Simulation summary

We ran DFT (PBEsol) on WSTe (F-43m, #216) and found that its N(E) within ~0.4 eV of EF is 0.633 states/eV per atom, its isotropic shear modulus μ (Hill approximation) is 13.89 GPa, its VRH-averaged elastic modulus E is 39.02 GPa, its c11 is 77.60 GPa, its c12 is 63.35 GPa and its c44 is 21.67 GPa.
We ran hybrid DFT (HSE06) on PbS (Cmcm, #63) and found that its calculated energy gap is 1.6 eV. In experiments on PbS (phase not stated), the band gap is 0.4 eV (298 K, depends on assumed effective masses, p-n junction measurements).
When luzonite AlGa3As4 (P-43m) is calculated with DFT (PBE), the V/N is 24 Å3/atom.
When KMg2Cd2As3 (R-3m) is calculated with DFT (r2SCAN), the mass density is 4.34 g/cc and the cohesive energy of the solid is 2.48 eV/atom.
We ran DFT (PBE) on Mg2SnGeO6 (R3) (+2% uniaxial strain along [11-20]) and found that its conduction-band effective mass is 0.30 m₀.
When HgZn2SSe2 (I-4m2, #119) is calculated with Stillinger-Weber (force field), the minimum optical phonon frequency ω_min at the Γ point (imaginary modes negative) is 74.07 cm^-1.
We ran r2SCAN+rVV10 on Cs2Tl3I5Br2 (P4/mmm) and found that its V/N is 45 Å3/atom.
We ran r2SCAN+D4 on LuOI (Pmmn) (remark: without LO-TO splitting) and found that its maximum zone-center phonon frequency (no LO-TO splitting) is 538 cm^-1.
We ran B3PW91 on rocksalt BaSe and found that its calculated minimum direct band gap is 3.605 eV. Experiment gives it a smallest direct gap of 3.66 eV (NaCl structure, 2 K, at X).
We ran PBEsol+DMFT at 600 K, paramagnetic on TiMnCs2Br6 (P4/mmm, #123) (double counting: following, kelvin: 600) and found that its Eg (DMFT, paramagnetic) is 1.2 eV, its largest dynamically screened local magnetic moment along a single axis in the paramagnetic phase (DMFT) is 4.9 Bohr magnetons and its maximum DMFT instantaneous local moment √⟨m_z²⟩ is 4.87 Bohr magnetons.
When CuK2IO6 (Fm-3m, #225) is calculated with DFT (r2SCAN), the highest magnetic moment on any atom is 0.84 Bohr magnetons, the magnetisation μ0M is 0.19 T, the absolute spin polarisation at the Fermi level is 100 % and the energy advantage of parallel spin alignment over the best alternative arrangement is 102 meV per magnetic atom.
We ran r2SCAN+rVV10 on FeRbSeBr2 (Pbcm, #57) and found that its formation energy from the elements is -1.1 eV/atom.
We ran PBEsol+DMFT at 600 K with U = 12 eV on Sr3NiH2O3 (P4/mmm) (u: 12.0, double counting: following, kelvin: 600) and found that its spectral weight on magnetic ions normalised to the total at the poorer edge of the DMFT energy gap, assigned 0 if there is no gap or a broad band sets it is 0.0 %.
We ran Boltzmann equation in r2SCAN on scheelite-type YAsO4 (I41/a) (temperature: 300) and found that its r²SCAN-calculated mean κph at 300 K is 11.6 W/m-K, its lowest principal lattice thermal conductivity at 300 K from the phonon Boltzmann equation with r2SCAN force constants is 8.85 W/m-K, its κL anisotropy (max/min) at 300 K from the r²SCAN phonon BTE is 1.47, its average phonon linewidth-to-frequency ratio at 300 K from the Boltzmann transport equation with r2SCAN is 1.1 % and its proportion of κL due to wave-like phonon tunnelling at 300 K (Boltzmann equation, r2SCAN) is 3 %.
When KIO3 (R3) is calculated with DFT (r2SCAN), the optical dielectric constant calculated with r2SCAN is 3.27.
When the (010) surface of Pt2Mo-type VNi2 (Immm) (5.3 Å film) is calculated with DFT (PBEsol) (remark: doubtful: it includes the strain energy of another functional's geometry), the surface energy is 3.6 J/m².